Calculated properties

NH4Co(HCO2)Cl2 (space group C2/c) was studied in r2SCAN+U+rVV10, where its total magnetic moment per formula unit equals 0.00 μB.
Li2LaBO4 (space group I-42m) was studied in r2SCAN meta-GGA, where its net moment per formula unit equals 0.00 μB.
Within r2SCAN meta-GGA, InVMoO7 (space group R3) is found to have a total magnetic moment of 0.00 μB/formula unit.
YFe8Co4 (space group I4/mmm) was studied in r2SCAN meta-GGA, where its magnetic moment equals 28.50 μB per formula unit.